Computed values

Calculations on a Cu₉O₂₀P₄H₂(010) slab (#2) (O termination above CuO) with r²SCAN yield an atom-projected moment m of the Cu atoms closest to the surface of 0.61 μ_B.
With r²SCAN, we obtain for a Pd₅Ni₂(101) slab (#139) (a half layer of Pd termination above Pd and Ni) an atom-projected moment m of the Pd atoms closest to the surface of 0.36 μ_B and an atom-projected moment m of the Ni atoms closest to the surface of 1.10 μ_B.
Calculations on a GaCoFe(110) slab (#107) (GaCoFe termination above GaCoFe) with r²SCAN yield an atom-projected moment m of the Fe atoms closest to the surface of 3.00 μ_B and an atom-projected moment m of the Co atoms closest to the surface of 1.84 μ_B.
With r2SCAN+rVV10, we obtain for the (010) surface of CuSb2F12 (P-1) (ending in half a plane of Cu over 6 F) an atom-projected moment m of the Cu atoms closest to the surface of 0.78 μ_B.
Calculations on a gamma-copper molybdate(011̄) slab (3 O termination above 3 Mo) with r²SCAN yield an atom-projected moment m of the Cu atoms closest to the surface of 0.62 μ_B.
Calculations on a Na₂Cu(SO₄)₂·2H₂O(100) slab (#14) (a half layer of CuO₂ termination above H) with r²SCAN yield an atom-projected moment m of the Cu atoms closest to the surface of 0.62 μ_B.
With r²SCAN, we obtain for a SnCrO₄(010) slab (#65) (O termination above CrSnO₂) an atom-projected moment m of the Cr atoms closest to the surface of 1.72 μ_B.
With r2SCAN+U, we obtain for the (001) surface of LuV2O6 (P-1) (ending in O over O and V) an atom-projected moment m of the V atoms closest to the surface of 0.68 μ_B.